Calculated properties

- CeIn5Re [P4/mmm]: r²SCAN conventional cell volume (Z = 1) 169.3 Å³
- TaMoSe4 [Cm]: optB88-vdW conventional cell volume 265.6 Å³, number of atoms in the cell 12
- Sn3AsO4F3 [R3]: vdW-DF2 volume of the conventional unit cell (hexagonal axes) 653.5 Å³, number of formula units Z 3
- CuInTeS [Cc]: PET-OMat-S (machine-learned potential) unit cell volume 416.7 Å³, number of atoms in the cell 16
- AsCs [P-62m]: r2SCAN+rVV10 volume of the unit cell 1335 Å³, number of atoms in the cell 36
- lime (CaO): GGA-PBEsol cell volume 108.9 Å³, number of atoms in the cell 8
- In2Pd [Fm-3m]: GGA-PBEsol cell volume V (12 atoms) 256.7 Å³
- 3R-MoS2 [R3m]: PET-OMAD-S+D3(BJ) (machine-learned potential) unit-cell volume (hexagonal axes) 145.5 Å³, number of atoms in the cell 9
- Ba2CuIr [Amm2]: MACE-MPA-0 (machine-learned potential) volume of the unit cell 243.7 Å³, number of atoms in the cell 8
- Hf5N10Y4 [P2/m]: LDA unit-cell volume 247.4 Å³, number of formula units Z 1
- BiP2S6Tl [P2_1]: r²SCAN conventional cell volume 499.2 Å³, number of atoms in the cell 20, volume per atom 24.96 Å³
- Zn6Se2TeS3 [P1]: Stillinger-Weber (force field) unit cell volume (12 atoms) 268.4 Å³, volume per atom 22.37 Å³
- alpha-PbO2-type GeO2: r2SCAN+rVV10 volume of the unit cell (12 atoms) 108.8 Å³, volume per atom 9.070 Å³
- AlBiFe4Pd2 [R3m]: PET-OMat-S (machine-learned potential) unit cell volume (hexagonal axes, 24 atoms) 359.5 Å³, volume per atom 14.98 Å³
- Ba2MoCuN [P4/mmm]: HSEsol (remark: doubtful) unit cell volume 128.7 Å³, number of formula units Z 1
- LuO4Ta [I4_1/a]: r²SCAN conventional cell volume (24 atoms) 286.5 Å³
- ordered In0.25Ga0.25Al0.5P [Cm]: GGA-PBEsol cell volume 688.0 Å³, number of atoms in the cell 32
- Au2Sc3Y [Pmc2_1]: r²SCAN unit cell volume 270.5 Å³, number of atoms in the cell 12, volume per atom 22.54 Å³
- AsBe2PSr [I4mm]: GGA-PBEsol unit-cell volume 172.1 Å³, number of formula units Z 2
- B5La2Os3 [C2]: r²SCAN unit-cell volume 292.4 Å³, number of atoms in the cell 20, volume per atom 14.62 Å³
- SeTeZr [P6_3mc]: HSE06+D3(BJ) volume of the unit cell (6 atoms) 159.2 Å³
- CaKP [P4/nmm]: r²SCAN volume of the conventional unit cell (6 atoms) 187.6 Å³
- K2SiAs2 [Ibam]: rev-vdW-DF2 unit-cell volume 595.2 Å³, number of atoms in the cell 20
- AuCo3In5Sn3 [Cm]: SevenNet-0 (machine-learned potential) cell volume (Z = 2) 505.6 Å³